{"formula": "Ni3PtS6Tl2", "sg": "P-3m1, No. 164", "xc": "DFT (r2SCAN)", "average QTAIM atomic volume of Tl [Å3]": 28.5, "average QTAIM atomic volume of Ni [Å3]": 11.3, "average QTAIM atomic volume of Pt [Å3]": 16.6, "average QTAIM atomic volume of S [Å3]": 22.8}
{"formula": "C14H20N2NaO2P", "sg": "Cc", "xc": "r²SCAN+rVV10", "average QTAIM atomic volume of Na [Å3]": 9.7, "average QTAIM atomic volume of C [Å3]": 9.4, "average QTAIM atomic volume of P [Å3]": 24.0, "average QTAIM atomic volume of O [Å3]": 14.9, "average QTAIM atomic volume of N [Å3]": 18.5, "average QTAIM atomic volume of H [Å3]": 7.0}
{"formula": "K4P2S6", "sg": "P21/c, No. 14", "xc": "r²SCAN+rVV10", "average QTAIM atomic volume of K [Å3]": 21.7, "average QTAIM atomic volume of P [Å3]": 10.9, "average QTAIM atomic volume of S [Å3]": 35.0}
{"formula": "CPdSc3", "sg": "Imma, No. 74", "xc": "DFT (r2SCAN)", "average QTAIM atomic volume of Sc [Å3]": 11.6, "average QTAIM atomic volume of Pd [Å3]": 35.2, "average QTAIM atomic volume of C [Å3]": 18.0}
{"formula": "Na2PS2Se", "sg": "C2/m, No. 12", "xc": "DFT (r2SCAN)", "average QTAIM atomic volume of Na [Å3]": 9.7, "average QTAIM atomic volume of P [Å3]": 12.3, "average QTAIM atomic volume of Se [Å3]": 38.1, "average QTAIM atomic volume of S [Å3]": 35.2}
{"formula": "Cl2I2PdTl2", "sg": "Pmm2, No. 25", "xc": "r²SCAN+rVV10", "average QTAIM atomic volume of Tl [Å3]": 31.0, "average QTAIM atomic volume of Pd [Å3]": 22.9, "average QTAIM atomic volume of I [Å3]": 42.1, "average QTAIM atomic volume of Cl [Å3]": 29.2}
{"formula": "FrNiI3", "sg": "P63/mmc", "xc": "r²SCAN+U+rVV10", "average QTAIM atomic volume of Fr [Å3]": 43.4, "average QTAIM atomic volume of Ni [Å3]": 12.5, "average QTAIM atomic volume of I [Å3]": 44.3}
{"formula": "Al2HgSTe3", "sg": "P1, No. 1", "xc": "r²SCAN+rVV10", "average QTAIM atomic volume of Hg [Å3]": 27.9, "average QTAIM atomic volume of Al [Å3]": 7.6, "average QTAIM atomic volume of Te [Å3]": 43.7, "average QTAIM atomic volume of S [Å3]": 34.5}
{"formula": "Ba3CuGa3", "sg": "C2/m, No. 12", "xc": "DFT (r2SCAN)", "average QTAIM atomic volume of Ba [Å3]": 32.1, "average QTAIM atomic volume of Cu [Å3]": 22.1, "average QTAIM atomic volume of Ga [Å3]": 33.0}
{"formula": "Br6HfLiNa", "sg": "P-31c, No. 163", "xc": "r²SCAN+rVV10", "average QTAIM atomic volume of Na [Å3]": 9.7, "average QTAIM atomic volume of Li [Å3]": 3.8, "average QTAIM atomic volume of Hf [Å3]": 12.5, "average QTAIM atomic volume of Br [Å3]": 37.7}
{"formula": "BaTeO3 (barium tellurite)", "sg": "P21/c, No. 14", "xc": "DFT (r2SCAN)", "average QTAIM atomic volume of Ba [Å3]": 24.5, "average QTAIM atomic volume of Te [Å3]": 21.1, "average QTAIM atomic volume of O [Å3]": 17.5}
{"formula": "NiYZn2", "sg": "Cmcm, No. 63", "xc": "DFT (r2SCAN)", "average QTAIM atomic volume of Y [Å3]": 15.9, "average QTAIM atomic volume of Ni [Å3]": 17.5, "average QTAIM atomic volume of Zn [Å3]": 18.2}